compound	symmetry	case	functional	remark	result	expt.
monoclinic RbHg$_{5}$Br$_{11}$	C2/m	-	r2SCAN+rVV10 shifted to the HSE06 gap	-	photon energy hν at the 1 per micron onset of direct absorption 3.52 eV; calculated onset energy in excess of the band gap E$_{g}$ 0.32 eV; photon energy hν at the 10 per micron onset of direct absorption 4.14 eV; α$_{dir}$(589 nm) 0.00 per μm; ideal solar cell efficiency η (thickness L = 0.5 μm, direct absorption) 1.3 %	-
trigonal WMo$_{2}$Se$_{4}$S$_{2}$	P3m1	-	r2SCAN+SOC	The undoped crystal's own electrons and holes change the coefficient by 10 μV/K or more up to 10¹⁹ per cm³ at 900 K, and the second set's often at heavier doping and lower temperature too. Those values hang on the gap, and on giving electrons and holes the same relaxation time. r2SCAN usually makes a gap too narrow. HSE06 gives these bands a gap of 1.13 eV	undoped Seebeck coefficient at 600 K -308 uV/K; undoped Seebeck coefficient at 900 K -214 uV/K	-
tetragonal YScGa$_{2}$N$_{4}$	P4mm	-	DFT (PBEsol)	-	heat of formation -1.0 eV atom⁻¹	-
orthorhombic Zr$_{2}$PtNi	Amm2	-	PET-OMat-S (machine-learned potential)	-	polycrystalline shear modulus in the Voigt-Reuss-Hill approximation 43.24 GPa; E$_{VRH}$ 118.4 GPa; Poisson's ratio (Hill) 0.369; longitudinal sound speed in the polycrystalline material 4.564 km s⁻¹; S-wave velocity of the polycrystalline material 2.081 km s⁻¹; elastic-constant Debye temperature T$_{D}$ 265.8 K	-
cubic Ti$_{3}$W	Fm-3m	600 K	r2SCAN meta-GGA	-	median mean free path of heat-carrying phonons 3.8 nm; median v$_{g}$ (heat carriers) 2.1 km s⁻¹; median relaxation time of heat-carrying phonons 2.4 ps	-
cubic W (1 0 0) surface	Pm-3n	terminated by a half layer of W, with 3 W beneath	r2SCAN meta-GGA	-	work function φ 4.6 eV	W (Im-3m): work function 4.6 eV (single crystal, (100) face, field emission)
hexagonal NbCu$_{2}$ (10-10) surface	P6$_{3}$/mmc	8.4 Å thick	HSE06 hybrid DFT	-	work function φ 4.0 eV	-
InVO4	I41/amd	electrons	r2SCAN+SOC	-	maximum PF/τ at 300 K 9.6 ×10¹⁰ W/(m K² s); maximum PF/τ at 600 K 24 ×10¹⁰ W/(m K² s); maximum PF/τ at 900 K 33 ×10¹⁰ W/(m K² s)	-